First-principles data

Within DFT-r2SCAN, Ca11(CN2)2N6 (P42/mnm) (at 300 K) is found to have a median free path of the heat carriers of 3.5 nm and a median group speed of heat-conducting phonon modes of 2.6 km/s.

Within r2SCAN+U, Mg3 Mn1 Ni3 O8 (R-3m) (evaluated at temperature T = 300 K) is found to have a median free path of the heat carriers of 50 nm, a median group speed of heat-conducting phonon modes of 4.4 km/s and a median phonon scattering time for heat-carrying modes of 13 ps.

Within r2SCAN+rVV10, Ag6 S8 Ta1 V1 (P-4m2) (evaluated at temperature T = 300 K) is found to have a median free path of the heat carriers of 48 nm, a median group speed of heat-conducting phonon modes of 1.6 km/s and a median phonon scattering time for heat-carrying modes of 26 ps.

Within r2SCAN+rVV10, Ba2CaGa2P4 (C2/m) (at 600 K) is found to have a median free path of the heat carriers of 14 nm, a median group speed of heat-conducting phonon modes of 2.3 km/s and a median phonon scattering time for heat-carrying modes of 5.8 ps.

Au1 S2 Sc1 (R-3m) (evaluated at temperature T = 300 K) was studied in DFT-r2SCAN, where its median free path of the heat carriers equals 28 nm, its median group speed of heat-conducting phonon modes equals 2.2 km/s and its median phonon scattering time for heat-carrying modes equals 20 ps.

F1 Mo2 O7 Sc1 (P2/c) (evaluated at temperature T = 300 K) was studied in DFT-r2SCAN, where its median free path of the heat carriers equals 13 nm, its median group speed of heat-conducting phonon modes equals 2.9 km/s and its median phonon scattering time for heat-carrying modes equals 4.8 ps.

Within r2SCAN+U, perovskite lutetium chromite (evaluated at temperature T = 300 K) is found to have a median free path of the heat carriers of 81 nm, a median group speed of heat-conducting phonon modes of 3.0 km/s and a median phonon scattering time for heat-carrying modes of 24 ps.

Within DFT-r2SCAN, ErZnAsO (P4/nmm) (at 600 K) is found to have a median free path of the heat carriers of 7.1 nm, a median group speed of heat-conducting phonon modes of 2.2 km/s and a median phonon scattering time for heat-carrying modes of 3.5 ps.

CaF2 (Fm-3m) (at 300 K) was studied in DFT-r2SCAN, where its median free path of the heat carriers equals 9.4 nm, its median group speed of heat-conducting phonon modes equals 3.6 km/s and its median phonon scattering time for heat-carrying modes equals 2.2 ps.

Au1 Ga1 Hf1 (F-43m) (evaluated at temperature T = 600 K) was studied in DFT-r2SCAN, where its median free path of the heat carriers equals 53 nm, its median group speed of heat-conducting phonon modes equals 2.2 km/s and its median phonon scattering time for heat-carrying modes equals 19 ps.

Within r2SCAN+rVV10, GeO (Pmn21) (at 300 K) is found to have a median free path of the heat carriers of 53 nm, a median group speed of heat-conducting phonon modes of 2.9 km/s and a median phonon scattering time for heat-carrying modes of 16 ps.

talc (Mg3Si4O10(OH)2) (P-1) (evaluated at temperature T = 300 K) was studied in r2SCAN+rVV10, where its median free path of the heat carriers equals 26 nm and its median group speed of heat-conducting phonon modes equals 4.4 km/s.

Au2 La1 O16 S4 (C2/m) (evaluated at temperature T = 300 K) was studied in DFT-r2SCAN, where its median free path of the heat carriers equals 18 nm, its median group speed of heat-conducting phonon modes equals 2.1 km/s and its median phonon scattering time for heat-carrying modes equals 8.3 ps.

double perovskite Ba2ScSbO6 (evaluated at temperature T = 600 K) was studied in DFT-r2SCAN, where its median free path of the heat carriers equals 28 nm, its median group speed of heat-conducting phonon modes equals 3.2 km/s and its median phonon scattering time for heat-carrying modes equals 6.5 ps.

Within r2SCAN+rVV10, Bi1 Nd1 Pd1 (F-43m) (evaluated at temperature T = 600 K) is found to have a median free path of the heat carriers of 14 nm, a median group speed of heat-conducting phonon modes of 1.9 km/s and a median phonon scattering time for heat-carrying modes of 5.8 ps.

Within r2SCAN+U, Fe1 O6 Pt1 Sr2 (P21/c) (evaluated at temperature T = 600 K) is found to have a median free path of the heat carriers of 6.3 nm, a median group speed of heat-conducting phonon modes of 2.7 km/s and a median phonon scattering time for heat-carrying modes of 2.1 ps.